First-principles data

r²SCAN run on In4Sn3O12 in No. 1, self-trapped hole finished: polaron stabilization energy = 0.64 eV, level energy relative to the VBM (E − E_VBM) = 1.59 eV, lattice deformation energy = 0.95 eV
r²SCAN run on KHf(CO3)(PO4) in No. 4 finished: energy above the convex hull = 35 meV atom⁻¹, energy of cohesion = 6.02 eV per atom, crystal density = 3.68 g/cm^3, formation energy with SOC = -2.552 eV per atom
Boltzmann equation in r²SCAN run on Cu2InBSe4 in I-4 finished: proportion of κ_L due to wave-like phonon tunnelling at 300 K (Boltzmann equation, r2SCAN) = 4.15 %, κ_L anisotropy (max/min) at 300 K from the r²SCAN phonon BTE = 1.03, smallest principal value of the lattice thermal conductivity tensor at 300 K from the Boltzmann transport equation with r²SCAN = 3.23 W/mK, mean phonon Γ/ω at 300 K (r2SCAN BTE) = 3.09 %, Tr(κ_L)/3 at 300 K from DFT (r2SCAN) and the Boltzmann transport equation = 3.30 W/mK
r²SCAN+rVV10 run on Im-3m W(110) on R3m InSe(0001) (remark: this method failed a lab check: work of separation) finished: interfacial work of separation = 1.57 J/m²